Calculated properties

r²SCAN+rVV10 gives Cs₄Au₂HBr (space group P2/m) an energy above hull of 87 meV/atom, a cohesive energy of 2.48 eV/atom, a density of 4.84 g/cm³ and a formation energy with spin-orbit coupling of -0.630 eV/atom. r²SCAN+rVV10 predicts that a-Al₀.₅₃Mg₀.₄₇O₁.₁₀₂N₀.₁₀₉ (remark: a learned potential made the glass; this method failed its lab check; its conductivities tend to be low) has a Allen-Feldman thermal conductivity (100 K) of 0.611 W/(m K), a Allen-Feldman thermal conductivity (150 K) of 0.945 W/(m K), a Allen-Feldman thermal conductivity (200 K) of 1.19 W/(m K), a Allen-Feldman thermal conductivity (250 K) of 1.35 W/(m K), a Allen-Feldman thermal conductivity (400 K) of 1.62 W/(m K) and a Allen-Feldman thermal conductivity (500 K) of 1.70 W/(m K). DFT-r2SCAN predicts that a (100)-oriented SrNiGeN surface (space group P4/nmm) (5.6 Å film) has a work function of 3.2 eV. r²SCAN with HSE06 band edges predicts that a substitutional N impurity at the O site in Y₃O₄Br (space group Cmcm) (site 8f at 0 0.27 0.09) has a transition level above valence band (+3/+2) of 0.82 eV, a transition level below conduction band (+3/+2) of 4.95 eV, a transition level above valence band (0/-1) of 2.32 eV and a transition level below conduction band (0/-1) of 3.46 eV.